MoLaO<sub>4</sub> [#15]
functional: GW (G0W0 from HSE06)
calculated band-gap energy: 1.88 eV